Computed values

[DFT-r2SCAN] In6TeO12 (R-3), at 600 K: κ_L along a in a single 100 nm grain = 1.8 W/(m K), intragrain lattice thermal conductivity along b for a grain size of 100 nm = 1.8 W/(m K), grain-interior phonon thermal conductivity parallel to c at 100 nm grain size = 2.4 W/(m K)
[DFT-r2SCAN] ZnGa2S4 (zinc gallium sulfide) (P-42m, No. 111), evaluated at temperature T = 300 K: κ_L along a in a single 100 nm grain = 8.0 W/(m K), intragrain lattice thermal conductivity along b for a grain size of 100 nm = 8.0 W/(m K), grain-interior phonon thermal conductivity parallel to c at 100 nm grain size = 5.6 W/(m K)
[DFT-r2SCAN] monoclinic gadolinium molybdate, evaluated at temperature T = 300 K: κ_L along a in a single 100 nm grain = 0.91 W/(m K), intragrain lattice thermal conductivity along b for a grain size of 100 nm = 1.0 W/(m K), grain-interior phonon thermal conductivity parallel to c at 100 nm grain size = 0.89 W/(m K)
[r2SCAN+rVV10] Cu(IO3)2·2H2O (P21/c), at 300 K: κ_L along a in a single 100 nm grain = 2.3 W/(m K), intragrain lattice thermal conductivity along b for a grain size of 100 nm = 1.7 W/(m K), grain-interior phonon thermal conductivity parallel to c at 100 nm grain size = 1.9 W/(m K)
[r2SCAN+rVV10] Sr4OBr6 (P63mc, No. 186), evaluated at temperature T = 300 K: κ_L along a in a single 100 nm grain = 0.70 W/(m K), intragrain lattice thermal conductivity along b for a grain size of 100 nm = 0.70 W/(m K), grain-interior phonon thermal conductivity parallel to c at 100 nm grain size = 0.72 W/(m K)
[DFT-r2SCAN] Na5Ho4Si4O16F (I-4, No. 82), evaluated at temperature T = 300 K: κ_L along a in a single 100 nm grain = 1.4 W/(m K), intragrain lattice thermal conductivity along b for a grain size of 100 nm = 1.4 W/(m K), grain-interior phonon thermal conductivity parallel to c at 100 nm grain size = 1.9 W/(m K)
[DFT-r2SCAN] BaAu2P4 (Fddd), at 600 K: κ_L along a in a single 100 nm grain = 1.9 W/(m K), intragrain lattice thermal conductivity along b for a grain size of 100 nm = 2.1 W/(m K), grain-interior phonon thermal conductivity parallel to c at 100 nm grain size = 0.29 W/(m K)
[r2SCAN+rVV10] SiAsSe (Pnna, No. 52), evaluated at temperature T = 300 K: κ_L along a in a single 100 nm grain = 4.8 W/(m K), intragrain lattice thermal conductivity along b for a grain size of 100 nm = 4.8 W/(m K), grain-interior phonon thermal conductivity parallel to c at 100 nm grain size = 0.57 W/(m K)
[r2SCAN+rVV10] chalcostibite copper antimony disulphide (Pnma, No. 62), evaluated at temperature T = 300 K: κ_L along a in a single 100 nm grain = 2.0 W/(m K), intragrain lattice thermal conductivity along b for a grain size of 100 nm = 2.9 W/(m K), grain-interior phonon thermal conductivity parallel to c at 100 nm grain size = 1.1 W/(m K)
[r2SCAN+rVV10] RhTeCl (C2/m), at 300 K: κ_L along a in a single 100 nm grain = 2.0 W/(m K), intragrain lattice thermal conductivity along b for a grain size of 100 nm = 11 W/(m K), grain-interior phonon thermal conductivity parallel to c at 100 nm grain size = 6.1 W/(m K)
[DFT-r2SCAN] intermetallic MgHfNi2Bi2 (I-42d, No. 122), evaluated at temperature T = 600 K: κ_L along a in a single 100 nm grain = 2.6 W/(m K), intragrain lattice thermal conductivity along b for a grain size of 100 nm = 2.6 W/(m K), grain-interior phonon thermal conductivity parallel to c at 100 nm grain size = 2.2 W/(m K)
[r2SCAN+rVV10] potassium magnesium iridium chloride KMgIrCl6 (P-31c, No. 163), evaluated at temperature T = 300 K: κ_L along a in a single 100 nm grain = 1.2 W/(m K), intragrain lattice thermal conductivity along b for a grain size of 100 nm = 1.2 W/(m K), grain-interior phonon thermal conductivity parallel to c at 100 nm grain size = 0.49 W/(m K)
[DFT-r2SCAN] CaGaO(BO3) (Ccc2, No. 37), evaluated at temperature T = 600 K: κ_L along a in a single 100 nm grain = 1.6 W/(m K), intragrain lattice thermal conductivity along b for a grain size of 100 nm = 1.4 W/(m K), grain-interior phonon thermal conductivity parallel to c at 100 nm grain size = 2.0 W/(m K)
[r2SCAN+rVV10] Bi2Te2S (P21/m, No. 11), evaluated at temperature T = 300 K: κ_L along a in a single 100 nm grain = 1.0 W/(m K), intragrain lattice thermal conductivity along b for a grain size of 100 nm = 0.75 W/(m K), grain-interior phonon thermal conductivity parallel to c at 100 nm grain size = 0.34 W/(m K)
[r2SCAN+rVV10] Bi6TeO12 (R-3, No. 148), evaluated at temperature T = 300 K: κ_L along a in a single 100 nm grain = 1.5 W/(m K), intragrain lattice thermal conductivity along b for a grain size of 100 nm = 1.5 W/(m K), grain-interior phonon thermal conductivity parallel to c at 100 nm grain size = 2.7 W/(m K)
[DFT-r2SCAN] Dy3WO6(BO3) (P63, No. 173), evaluated at temperature T = 600 K: κ_L along a in a single 100 nm grain = 1.4 W/(m K), intragrain lattice thermal conductivity along b for a grain size of 100 nm = 1.4 W/(m K), grain-interior phonon thermal conductivity parallel to c at 100 nm grain size = 1.7 W/(m K)